Computed values

* CuMgTe$_{3}$Y (space group P2$_{1}$/m), free carriers (electrons): HSE06 + SOC thermopower at 300 K for a doping level of 1e+18 cm⁻³ -399 μV/K, thermopower at 300 K for a doping level of 1e+19 cm⁻³ -208 μV/K, thermopower at 300 K for a doping level of 1e+20 cm⁻³ -64 μV/K, thermopower at 300 K for a doping level of 1e+21 cm⁻³ -28 μV/K